Calculated properties

Within HSE06, WY3O7 in C2221, No. 20 is found to have a max abs(m) in W atomic spheres of 0.43 μ_B.

Within r2SCAN, the (110) facet of Ba2AlNbO6 (barium aluminum niobate) in Fm-3m, No. 225 is found to have a specific surface energy of 1.13 J/m^2.

Ga2Pd3 in I4/mmm, No. 139 was studied in r2SCAN, where its lightness in the CIE L*a*b* color space equals 77, its CIELAB a* (+ red, − green) equals 9, its CIELAB b* (+ yellow, − blue) equals 14 and its CIELAB chroma equals 17.

Within r2SCAN, Li2Fr3F5 in Fmm2, No. 42 is found to have an electron effective mass along [001] of 0.38 m_e, an electron effective mass along the a axis of 0.39 m_e and an effective mass of electrons along the crystallographic b axis of 0.51 m_e.

Within G0W0@r2SCAN, Al4Mg in I4/mmm, No. 139 is found to have a G0W0 quasiparticle lifetime of electrons 2 eV above the Fermi level of 11.4 fs, an electron λ_inel (2 eV, G₀W₀) of 14.9 nm, an electron λ_inel (5 eV, G₀W₀) of 3.7 nm, a G0W0 hole lifetime at 2 eV of 9.4 fs and a G0W0 hole inelastic mean free path at 2 eV of 11.9 nm.

Within r2SCAN+rVV10, K2SrGaBr5 in Cmc21 is found to have an E_hull of 114 meV atom⁻¹, a cohesive energy of 3.32 eV/atom and a crystal density of 3.34 g/cm³.

Within r2SCAN+rVV10, Au2SbS2 in C2/m is found to have an E_hull of 34 meV atom⁻¹, a cohesive energy of 3.46 eV/atom, a crystal density of 7.95 g/cm³ and an E_form (SOC) of -0.129 eV/atom.

Within r2SCAN, TaCu3TeSe2S in Cm, No. 8 is found to have a Vzz(Se) of -8.32 ×10²¹ V/m², a ηQ(Se) of 0.13, a Vzz(S) of -4.82 ×10²¹ V/m², a ηQ(S) of 0.01, a size of the S NMR quadrupolar coupling CQ of 8.09 MHz and a S NQR frequency ν_NQR (highest line) of 4.05 MHz.

Within r2SCAN with HSE06 band edges, Hf-site Nb in Hf2Na5F13 in C2/m, No. 12 is found to have a ZPL (h⁺ capture at q = 0) of 5.16 eV, a relaxation energy for hole capture in charge state 0 of 1.61 eV, a mean energy of the phonons coupled to hole capture by a centre of charge 0 of 61 meV, a lower bound on the electron–phonon coupling strength (Huang–Rhys S) for hole capture at defect charge 0 of 26.5 and a peak photon energy emitted if hole capture by the 0 charge state is radiative of 3.55 eV.

Within r2SCAN+rVV10, HgTl3Cs3Br8 in R-3m, No. 166 is found to have a mean Bader effective charge QB of Cs of 0.84 e, a mean Bader effective charge QB of Tl of 0.68 e, a mean Bader effective charge QB of Hg of 0.80 e and a mean Bader effective charge QB of Br of -0.67 e.

Within r2SCAN, KSbO2 in C2/c, No. 15 (300 K) is found to have a single-grain lattice thermal conductivity κl (a axis, 100 nm grain) of 1.5 W/(m K), a κL along b in a single 100 nm grain of 0.63 W/(m K) and a c-axis lattice thermal conductivity of a single 100 nm grain of 2.7 W/(m K).

PuCd2MgO6 in R3, No. 146 was studied in r2SCAN+U, where its μ_0M_s equals 0.18 T.

Sc10Pb4N3 in I4/mmm was studied in r2SCAN, where its modulus of rigidity equals 57 GPa and its modulus of elasticity equals 144 GPa.

AuPt2W in P4/mmm, No. 123 was studied in r2SCAN, where its ωp equals 6.00 eV, its √⟨v_F²⟩ equals 6.76 ×10⁵ m/s, its resistivity–mean free path product (ρλ) equals 10.3 ×10⁻¹⁶ Ω m², its lowest plasma frequency ωp equals 5.55 eV, its maximum plasma frequency equals 6.22 eV and its resistivity × MFP along the best axis equals 9.54 ×10⁻¹⁶ Ω m².

Y6GaAs2Se3 in C2/m was studied in r2SCAN, where its C_abs/V of a small sphere in water (400–700 nm) equals 16 μm²/μm³ and its C_abs/V of a small sphere in water (700–1350 nm) equals 12 μm²/μm³.

Within r2SCAN, ZnCd5O6(11-1) in C2/m, No. 12 (O termination above 2 Cd) is found to have a surface relaxation Δz of the outer O atoms (relative to the slab center, outward positive) of -0.14 Å.

Within r2SCAN+SOC, free holes in Ga4CdP4S in R3m, No. 160 is found to have a maximum S²σ/τ at 600 K for abs(S) ≥ 100 μV/K of 18 ×10¹⁰ W/(m K² s).

Within r2SCAN, LaTl2Br5(011) in Pnma, No. 62 is found to have a specific surface energy of 0.16 J/m^2.

SnAg2SrSe4 in I222, No. 23 was studied in r2SCAN+SOC (remark: The undoped crystal's own electrons and holes change the coefficient by 10 μV/K or more up to 10¹⁸ per cm³ at 300 K, up to 10¹⁹ at 600 K and up to 10¹⁹ at 900 K, and the second set's often at heavier doping and lower temperature too. Those values hang on the gap, and on giving electrons and holes the same relaxation time. r2SCAN usually makes a gap too narrow. HSE06 gives these bands a gap of 0.62 eV), where its intrinsic conductivity normalised by the relaxation time τ at 300 K equals 0.019 ×10¹⁸ per Ω m s, its intrinsic conductivity normalised by the relaxation time τ at 600 K equals 0.34 ×10¹⁸ per Ω m s and its intrinsic conductivity normalised by the relaxation time τ at 900 K equals 1.1 ×10¹⁸ per Ω m s.

Within r2SCAN+U, Zn2Ni11O13 in Immm is found to have an incompressibility of 209 GPa.

Within r2SCAN+U, Magnéli phase V6O11 is found to have a net magnetization of 0.47 Bohr magnetons per atom.

Pb3W2N6 in I4/mmm (on the lattice of Ca3W2N6) was studied in SevenNet-l3i5 (machine-learned potential), where its lowest optical phonon frequency at Γ (imaginary shown as negative) equals -34.82 cm⁻¹.

VSnSbO6 in P-31c, No. 163 was studied in r2SCAN+U, where its minimum antimony–oxygen bond distance d_min equals 1.99 Å, its minimum vanadium–oxygen bond distance d_min equals 2.01 Å and its minimum tin–oxygen bond distance d_min equals 2.09 Å.

Within r2SCAN, ZnAuCu2 in P4/mmm, No. 123 is found to have a minimum copper–gold bond distance d_min of 2.67 Å and a minimum copper–zinc bond distance d_min of 2.67 Å.